Simulation summary

crystal  symmetry  method  cell volume [Å³]  number of formula units Z
monoclinic Ag<sub>2</sub>Al<sub>2</sub>Te<sub>3</sub>S  C2, #5  r2SCAN+rVV10  441.9  2